DFT results

compound, symmetry, system, theory, result, experimental value
AgCaCu₂In₃Y₂, Amm2, -, r²SCAN, energy above the convex hull 50 meV/atom; atomisation energy per atom 3.57 eV atom⁻¹; Fermi-level density of states 0.54 per eV per atom; Sommerfeld constant without mass enhancement 11.52 mJ/(mol K²); crystallographic density Dx 6.68 g/cc, -
O₁₂Sc₆W, R3̄, -, r²SCAN, constant-volume heat capacity at 50 K 34 J/(mol K); constant-volume heat capacity at 100 K 122 J/(mol K); constant-volume heat capacity at 200 K 274 J/(mol K); constant-volume heat capacity at 298 K 355 J/(mol K); constant-volume heat capacity at 600 K 437 J/(mol K); constant-volume heat capacity at 1000 K 460 J/(mol K), -
NTi₂, P3̄1m, "(101̄1) surface, thickness t = 6.5 Å", PBEsol+DMFT, electronic heat capacity coefficient 7.164 mJ/(mol K²), -
In₄Ni, I4₁/a, -, PBEsol+DMFT, electronic heat capacity coefficient 5.640 mJ/(mol K²), -
B₃Ba₂O₉ScZn, P1̄, -, r²SCAN, S_vib(50 K) 26 J/(mol K); S_vib(100 K) 86 J/(mol K); S_vib(200 K) 206 J/(mol K); S_vib(298 K) 302 J/(mol K); S_vib(600 K) 518 J/(mol K); S_vib(1000 K) 704 J/(mol K), -
TaNbCo3Cu, R3m, -, PBEsol+DMFT, electronic heat capacity coefficient 18.390 mJ/(mol K²), -
Al₃Fe₄Nb, P4/mmm, -, r²SCAN, energy above the convex hull 97 meV/atom; atomisation energy per atom 4.67 eV atom⁻¹; Fermi-level density of states 0.63 per eV per atom; Sommerfeld constant without mass enhancement 11.84 mJ/(mol K²); crystallographic density Dx 6.36 g/cc, -
HfTaSi2As2, P4mm, -, r²SCAN, energy above the convex hull 6 meV/atom; atomisation energy per atom 5.55 eV atom⁻¹; Fermi-level density of states 0.23 per eV per atom; Sommerfeld constant without mass enhancement 3.30 mJ/(mol K²); crystallographic density Dx 9.30 g/cc; SOC-corrected formation energy -0.650 eV atom⁻¹, -
GaLa₂Sc, P2₁/m, -, r²SCAN, energy above the convex hull 59 meV/atom; atomisation energy per atom 4.03 eV atom⁻¹; Fermi-level density of states 0.72 per eV per atom; Sommerfeld constant without mass enhancement 6.76 mJ/(mol K²); crystallographic density Dx 5.88 g/cc, -
AuCoSn₄, P4/mmm, "(101) surface, thickness t = 3.7 Å", PBEsol+DMFT, electronic heat capacity coefficient 18.654 mJ/(mol K²), -
monoclinic Te₂V, -, +3.6% [100]/[010] shear strain, PBEsol+DMFT, electronic heat capacity coefficient 9.411 mJ/(mol K²), -
NbSe₂, P6̄m2, -, r2SCAN+rVV10, energy above the convex hull 30 meV/atom; atomisation energy per atom 5.04 eV atom⁻¹; Fermi-level density of states 0.28 per eV per atom; Sommerfeld constant without mass enhancement 2.01 mJ/(mol K²); crystallographic density Dx 5.68 g/cc, "NbSe2 (P63/mmc): Sommerfeld coefficient = 20.49 mJ/(mol K²), density = 6.3 g/cm³"
C₂H₄N₈O₂Zn, C2/c, -, r2SCAN+rVV10, S_vib(50 K) 20 J/(mol K); S_vib(100 K) 65 J/(mol K); S_vib(200 K) 148 J/(mol K); S_vib(298 K) 218 J/(mol K); S_vib(600 K) 393 J/(mol K); S_vib(1000 K) 559 J/(mol K), -
ScTiCoRu, F-43m, -, r²SCAN, energy above the convex hull 48 meV/atom; atomisation energy per atom 5.45 eV atom⁻¹; Fermi-level density of states 0.33 per eV per atom; Sommerfeld constant without mass enhancement 3.08 mJ/(mol K²); crystallographic density Dx 7.10 g/cc, -
Nb₃Zn, Pm3̄m, same cell size and shape as Zr₃Zn, PBEsol+DMFT, electronic heat capacity coefficient 20.836 mJ/(mol K²), -
hexagonal WC, P-6m2, -, "r2SCAN, harmonic, at constant volume", isochoric heat capacity at 298 K from r2SCAN harmonic lattice dynamics 34.8 J/(mol K), "heat capacity = 35.2 J/(mol K) (hexagonal, 293 K)"
GeO₈P₂Sr, C2/c, -, r²SCAN, S_vib(50 K) 12 J/(mol K); S_vib(100 K) 46 J/(mol K); S_vib(200 K) 121 J/(mol K); S_vib(298 K) 190 J/(mol K); S_vib(600 K) 349 J/(mol K); S_vib(1000 K) 487 J/(mol K), -
ordered InAs₀.₂Sb₀.₈, I4̄m2, -, GGA-PBEsol, min. optical phonon freq. at Γ (imag. as negative) 34.14 cm^-1; average linear CTE at room temperature 3.948 ppm/K; thermodynamic Grüneisen parameter γth at room temperature 0.440; heat capacity at room temperature under constant pressure 48.32 J/(mol K); entropy at 298.15 K 88.62 J/(mol K), -
Ag2CdSiSeS3, Cm, -, r²SCAN, constant-volume heat capacity at 50 K 72.8 J/(mol K); constant-volume heat capacity at 100 K 119.2 J/(mol K); constant-volume heat capacity at 200 K 164.8 J/(mol K); constant-volume heat capacity at 298 K 180.8 J/(mol K); constant-volume heat capacity at 600 K 194.4 J/(mol K); constant-volume heat capacity at 1000 K 197.6 J/(mol K), -
Ag₂Mg₃Pd, P4/mmm, -, r²SCAN, energy above the convex hull 0.0 meV/atom; atomisation energy per atom 2.88 eV atom⁻¹; Fermi-level density of states 0.30 per eV per atom; Sommerfeld constant without mass enhancement 4.20 mJ/(mol K²); crystallographic density Dx 6.33 g/cc, -
BiHfTi₆, Amm2, -, r²SCAN, energy above the convex hull 69 meV/atom; atomisation energy per atom 4.63 eV atom⁻¹; Fermi-level density of states 1.04 per eV per atom; Sommerfeld constant without mass enhancement 19.60 mJ/(mol K²); crystallographic density Dx 7.39 g/cc; SOC-corrected formation energy -0.015 eV atom⁻¹, -
La8MgZn2, C2/m, -, r²SCAN, energy above the convex hull 31 meV/atom; atomisation energy per atom 3.41 eV atom⁻¹; Fermi-level density of states 0.97 per eV per atom; Sommerfeld constant without mass enhancement 25.2 mJ/(mol K²); crystallographic density Dx 5.90 g/cc, -
Ca₃MgSn₁₂, P4/mmm, -, r²SCAN, energy above the convex hull 92 meV/atom; atomisation energy per atom 3.18 eV atom⁻¹; Fermi-level density of states 0.33 per eV per atom; Sommerfeld constant without mass enhancement 12.5 mJ/(mol K²); crystallographic density Dx 6.18 g/cc; SOC-corrected formation energy -0.238 eV atom⁻¹, -
CoTiO3, R-3, -, r2SCAN+U, constant-volume heat capacity at 50 K 8.5 J/(mol K); constant-volume heat capacity at 100 K 33.0 J/(mol K); constant-volume heat capacity at 200 K 73.5 J/(mol K); constant-volume heat capacity at 298 K 94.5 J/(mol K); constant-volume heat capacity at 600 K 115.5 J/(mol K); constant-volume heat capacity at 1000 K 121.0 J/(mol K), heat capacity = 107.77 J/(mol K) (298 K)
FeHf₃Se₂Zr₃, P31m, -, PBEsol+DMFT, electronic heat capacity coefficient 15.543 mJ/(mol K²), -
CoHf₂Si₂, C2/m, under biaxial strain of +3% in the (001) plane, PBEsol+DMFT, electronic heat capacity coefficient 8.920 mJ/(mol K²), -
Ba₂CoO₆Te, Fm3̄m, -, r2SCAN+U, S_vib(50 K) 16 J/(mol K); S_vib(100 K) 63 J/(mol K); S_vib(200 K) 157 J/(mol K); S_vib(298 K) 232 J/(mol K); S_vib(600 K) 387 J/(mol K); S_vib(1000 K) 510 J/(mol K), -
LaCoNiP2, I-4m2, "+2% biaxial strain in the (001) plane, other dimensions held", PBEsol+DMFT, electronic heat capacity coefficient 20.850 mJ/(mol K²), -
AgRhY₄, F4̄3m, -, r²SCAN, energy above the convex hull 3 meV/atom; atomisation energy per atom 4.58 eV atom⁻¹; Fermi-level density of states 0.85 per eV per atom; Sommerfeld constant without mass enhancement 12.06 mJ/(mol K²); crystallographic density Dx 6.12 g/cc, -
Ca₃N₂Sn₂, I4/mmm, -, r²SCAN, energy above the convex hull 1 meV/atom; atomisation energy per atom 4.00 eV atom⁻¹; Fermi-level density of states 0.28 per eV per atom; Sommerfeld constant without mass enhancement 4.55 mJ/(mol K²); crystallographic density Dx 4.57 g/cc; SOC-corrected formation energy -0.805 eV atom⁻¹, -
ordered Zr₀.₅Ti₀.₅Ir₃, Fm3̄m, uniaxial strain ∥ [001]: +0.8%, PBEsol+DMFT, electronic heat capacity coefficient 6.284 mJ/(mol K²), -
AgPd₃S₄, P4₂/m, -, "r2SCAN, harmonic", "ratio of the frequencies just above and just below the lowest phonon gap in r2SCAN (1 for a gapless spectrum) 1.19; DFT-r2SCAN zero point energy 40.2 meV/atom; S_vib(298 K, r2SCAN) 236.0 J/(mol K)", -